DFT results

Compound & Symmetry & System & Functional & Conduction-band effective mass [m0] \\
\hline
C$_{10}$H$_{10}$Fe & P2$_{1}$/c & 2 GPa & r2SCAN+D3(BJ) & 4.39 \\
perovskite KMgF3 & Pm-3m & - & r2SCAN & 0.53 \\
RbNpI$_{4}$ & P$\bar{1}$ & - & r2SCAN+rVV10 & 16.00 \\
Tl$_{2}$Cu$_{2}$AuBr$_{6}$ & P$\bar{1}$ & - & r2SCAN+rVV10 & 3.00 \\